DFT results

Task: estimate the r2SCAN result for La2CuGa3 [Pmm2].
Answer: computed Eg 0.00 eV

Q: What does r2SCAN give for tetragonal Hf2MoIn [P4/mmm]?
A: The crystal density is 11.84 g/cm³, the signed distance to the hull of all other phases (positive above) is -67 meV per atom, the cohesive energy (E_coh) is 5.50 eV/atom and the electronic density of states at the Fermi level N(EF) is 0.50 per eV per atom.

Task: estimate the HSE06 result for Zn vacancy in ZnGa2GeN4 [I-42m] (remark: further charges may be stable).
Answer: transition level (1+/1−) above Ev 0.78 eV, transition level (1+/1−) below Ec 2.21 eV, double acceptor level (1−/2−) above Ev 1.46 eV and double acceptor level (1−/2−) below Ec 1.53 eV

Q: What does r2SCAN give for tetragonal Pd6AuSb [P4/mmm]?
A: The unscreened plasma energy of the conduction electrons is 4.68 eV, the lowest principal unscreened plasma frequency is 4.63 eV, the quasi-static Q_LSPR (−ε1/ε2) at 633 nm is 0.45, the solar absorptance αs (opaque) is 35 %, the fraction of daylight transmitted by a 10-nm-thick film is 25 % and the hyperbolic spectral bandwidth Δ(ħω) is 0.00 eV.

Q: What does r2SCAN with HSE06 band edges give for S vacancy in SrS3 [P-421m] (site 4e at 0.18 0.68 0.47, in the growth that favours it most) (remark: further charges may be stable)?
A: The defect formation energy ΔHD,q (q = +2, EF = EV) is 0.66 eV, the defect formation energy ΔHD,q (q = +1, EF = EV) is 0.40 eV, the defect formation energy ΔHD,q (q = 0, EF = EV) is 0.86 eV and the defect formation energy ΔHD,q (q = -1, EF = EV) is 3.17 eV.

Q: What does r2SCAN+rVV10 give for rhombohedral Sr4PdSe3 [R-3m]?
A: The crystal density is 4.78 g/cm³, the signed distance to the hull of all other phases (positive above) is 73 meV per atom and the cohesive energy (E_coh) is 4.40 eV/atom.

Task: estimate the EAM (force field) result for orthorhombic TaMo3 [Immm] (remark: without LO-TO splitting).
Answer: ω_max(Γ) 260 cm^-1

Q: What does r2SCAN give for tetragonal Nd2Co2Al [P4/mbm]?
A: The E_f is -0.09 eV/atom.

Q: What does r2SCAN give for orthorhombic Mg3Ag4Al4 [Immm]?
A: The CIE L* is 88, the a* value is 0.00, the CIELAB b* (+ yellow, − blue) is 3 and the CIELAB chroma C* is 3.

Task: estimate the r2SCAN result for tetragonal Ba3CoON2 [P4/mmm].
Answer: Curie–Weiss θ -28 K

Q: What does r2SCAN give for orthorhombic La3CoSn7 [Amm2]?
A: The CIE L* is 80, the a* value is 2, the CIELAB b* (+ yellow, − blue) is 2 and the CIELAB chroma C* is 2.

Q: What does r2SCAN give for rhombohedral Y4Ru2CuZn [R-3m]?
A: The computed Eg is 0.00 eV.